Computed values

cubic TaNiSi in F$\bar{4}$3m | AM05 | conventional cell volume 176.0 Å³ | number of formula units Z 4
tetragonal Pb$_{3}$HgTe$_{4}$ in P4/mmm | GFN1-xTB (tight binding) | conventional cell volume (Z = 1) 236.7 Å³
SrSb in P63/mmc | DFT-r2SCAN | conventional cell volume (8 atoms) 299.8 Å³ | volume per atom 37.47 Å³
monoclinic AgPO$_{3}$ (silver metaphosphate) in C2/m | DFT-r2SCAN | conventional cell volume (Z = 4) 218.4 Å³
SrCd6Zn2Ag2 in Amm2 | optB86b-vdW | conventional cell volume 478.0 Å³ | number of atoms in the cell 22
Ca6Se3S2 in C2/m | DFT-r2SCAN | conventional cell volume 589.6 Å³ | number of atoms in the cell 22
orthorhombic W$_{2}$CoIr in Pmma | DFT-PBEsol | conventional cell volume (Z = 4) 221.1 Å³
tetragonal Al$_{4}$GaN$_{4}$As in I$\bar{4}$m2 | DFT-PBEsol | conventional cell volume (Z = 2) 250.4 Å³